We ran r²SCAN on Eu2TiO5 (space group P21/m) and found that its conventional cell volume (Z = 2) is 224.5 Å³.
We ran mBEEF on MgAu$_{2}$Ga (space group Fm$\bar{3}$m) and found that its volume of the unit cell is 261.1 Å³ and its number of formula units Z is 4.
We ran PBE+D3(BJ) on CuAlO$_{2}$ (space group P4/mmm) and found that its conventional cell volume (4 atoms) is 41.97 Å³.
When NbVW (space group P4/nmm) is calculated with HSE06, the volume of the unit cell is 93.14 Å³, the number of atoms in the cell is 6 and the volume per atom is 15.52 Å³.
When TaTiO$_{4}$ (space group Cmmm) is calculated with SevenNet-l3i5 (machine-learned potential), the cell volume V is 137.6 Å³ and the number of formula units Z is 2.
We ran r²SCAN on PbThSe (space group I4/mmm) and found that its unit cell volume is 331.6 Å³ and its number of formula units Z is 4.
When Sr$_{3}$Ag$_{2}$ (space group P4/mbm) is calculated with r²SCAN, the unit cell volume (10 atoms) is 347.1 Å³ and the volume per atom is 34.71 Å³.
When ScBa$_{2}$NbO$_{6}$ (space group P4/mmm) is calculated with MACE-MPA-0 (machine-learned potential), the volume of the unit cell is 145.7 Å³ and the number of atoms in the cell is 10.
When RbCuPuCl$_{5}$ (space group C2/c) is calculated with r2SCAN+U, the volume of the unit cell is 990.7 Å³ and the number of formula units Z is 4.
We ran PET-OMAD-S (machine-learned potential) on Nb$_{2}$Au$_{3}$ (space group Fmmm) and found that its conventional cell volume (Z = 4) is 338.8 Å³ and its volume per atom is 16.94 Å³.
We ran PBEsol on CaAg$_{2}$AlS$_{4}$ (space group I$\bar{4}$2m) and found that its unit-cell volume is 321.5 Å³ and its number of atoms in the cell is 16.
When Mg$_{2}$SnGeO$_{6}$ (space group R3) is calculated with r²SCAN, the cell volume V (hexagonal axes) is 308.5 Å³ and the number of formula units Z is 3.
When D03 Fe$_{3}$Al is calculated with r²SCAN (remark: doubtful), the unit cell volume (16 atoms) is 193.2 Å³.
We ran r²SCAN on Pd$_{5}$AgAl$_{6}$ (space group P2/m) and found that its conventional cell volume (12 atoms) is 173.8 Å³ and its volume per atom is 14.48 Å³.
We ran PBE on LiCaAlP$_{2}$ (space group Pmmm) and found that its cell volume V (Z = 1) is 118.4 Å³ and its volume per atom is 23.68 Å³.
When SrCaBiAmO6 (space group P-1) is calculated with r²SCAN, the conventional cell volume is 302.0 Å³, the number of formula units Z is 2 and the volume per atom is 15.10 Å³.